First-principles data

## beta-aluminium fluoride, Va_Al⁰ center, site 8d at 0.25 0.25 0, Al-rich
r2SCAN results
formation energy without structural relaxation: 19.65 eV
ΔM_tot: 3 Bohr magnetons

## La2Zr2O7 in Fd-3m, neutral O vacancy, site 48f at 0.42 0.12 0.12, O-rich
r2SCAN results
formation energy without structural relaxation: 6.93 eV
ΔM_tot: 0.0 Bohr magnetons

## Sc4BiSb3 in I4/mmm, Va_Sc⁰ center, site 4c at 0 0.5 0, Sc-rich
r2SCAN+rVV10 results
formation energy without structural relaxation: 3.90 eV
ΔM_tot: 0.0 Bohr magnetons

## Ca2Bi2O7 in Imma, Va_Bi⁰ center, site 4d at 0.25 0.25 0.75, Bi-rich
r2SCAN results
remark: Another defect let the crystal relax to a form that is 4 meV per atom lower, so the crystal is unstable at 0 K
formation energy without structural relaxation: 11.55 eV